We ran r²SCAN+U on Cr2MnO6 (space group P42/mnm) and found that its magnetic moment is 7.00 μB per formula unit. We ran r²SCAN on NaAlC2O6 (space group P-31c) and found that its total magnetic moment is 0.00 μB per formula unit. We ran HSE on MgMnNi2N (space group P4/mmm) (remark: another spin order may be lower) and found that its magnetic moment is 4.08 μB/formula unit. When FeVB3 (space group Cmcm) is calculated with GGA-PBE, the net magnetisation per formula unit is 0.00 μB. When Zr4Ge4Si (space group Pmmn) is calculated with r²SCAN, the net moment is 0.00 μB/formula unit. When IrCrHf2 (space group P4/mmm) is calculated with GGA-PBEsol, the net magnetisation per formula unit is 0.81 μB. We ran HSE on GdCoGe3 (space group Pmn21) (remark: another spin order may be lower) and found that its net moment is 6.97 μB/formula unit. We ran r²SCAN on ZnNiHoSi2 (space group I-4m2) (remark: 4f moments left out) and found that its magnetic moment is 0.00 μB per formula unit. We ran r²SCAN on Ta10BaS4 (space group P4/mmm) and found that its magnetic moment per formula unit is 0.00 μB. We ran PBE+D3(BJ) on SnVSe4 (space group P2/m) (remark: another spin order may be lower) and found that its magnetic moment is 0.82 μB/formula unit. When Zn2Co5Fe (space group I4/mmm) is calculated with r²SCAN (remark: another spin order may be lower), the total magnetic moment is 10.70 μB/formula unit. We ran r²SCAN on CrRuCoO4 (space group Imma) and found that its net moment per formula unit is 0.40 μB. When ScTlS2 (space group R-3m) is calculated with r²SCAN+rVV10, the magnetic moment per formula unit is 0.00 μB. We ran r²SCAN+rVV10 on NbBiSbSe6 (space group C2) and found that its net moment per formula unit is 0.00 μB. We ran GGA-PBEsol on Ni3CuPd4Mn (space group Fmm2) (remark: another spin order may be lower) and found that its total magnetic moment is 6.29 μB/formula unit. We ran r²SCAN on Fe2PaY2 (space group C2/c) and found that its net magnetisation per formula unit is 0.00 μB. We ran GGA-PBEsol on Al6W (space group Cmcm) and found that its net magnetic moment is 0.00 μB per formula unit. We ran r²SCAN+rVV10 on MoSnAu2S6 (space group P-1) and found that its total spin moment per formula unit is 0.00 μB. When Hf2MnRu (space group Fm-3m) is calculated with WC, the total spin moment is 0.34 μB/formula unit. When α-BeO is calculated with r²SCAN0, the net moment per formula unit is 0.00 μB. When Al7Ti3 (space group C2/m) is calculated with r²SCAN, the net moment is 0.00 μB/formula unit. When In26CuAs26I (space group R3m) is calculated with HSEsol, the net moment is 0.00 μB/formula unit. When Sr3MgIn (space group Cmcm) is calculated with r²SCAN+rVV10, the magnetic moment is 0.00 μB/formula unit. We ran r²SCAN+D4 on NHS4Cl4 (space group P1) and found that its net moment is 0.00 μB/formula unit. When Ni4Y7SbF32 (space group Cm) is calculated with r²SCAN+U (remark: the magnetic order is undecided), the magnetic moment per formula unit is 0.00 μB. When Al2IrCr (space group Fm-3m) is calculated with GGA-PBEsol, the net magnetisation per formula unit is 2.81 μB. We ran LDA on Ru2CaPbO6 (space group I-42m) (remark: another spin order may be lower) and found that its magnetic moment per formula unit is 2.14 μB. When PdF2-type ZnF2 is calculated with r²SCAN, the net magnetisation per formula unit is 0.00 μB. We ran r²SCAN on Be2MgO3 (space group Cc) and found that its total magnetic moment is 0.00 μB per formula unit. When cubic CdO2 (space group Pa-3) is calculated with r²SCANh, the total spin moment is 0.00 μB per formula unit. When SnHfTe4 (space group Cmc21) is calculated with r²SCAN+rVV10, the magnetic moment per formula unit is 0.00 μB. When Cr2Ta5WN8 (space group C2/m) is calculated with HSE (remark: another spin order may be lower), the magnetic moment is 3.33 μB/formula unit.